Task: estimate the r²SCAN result for Y2ScCu4Ge2Si2 in Immm.
Answer: energy above hull 28 meV/atom, cohesive energy 4.75 eV/atom, states at Fermi level 0.18 per eV per atom, unenhanced Sommerfeld coefficient 4.5 mJ/(mol K²) and density 6.21 g/cm³